Computed values

L12 Fe3Pt, biaxially strained by -2.4% in the (110) plane | DFT-LDA | computed energy band gap 0.00 eV
GaAl5P6 [P31m, trigonal], under uniaxial strain of +0.5% in the [11-20] direction | GGA-PBEsol | computed energy band gap 1.59 eV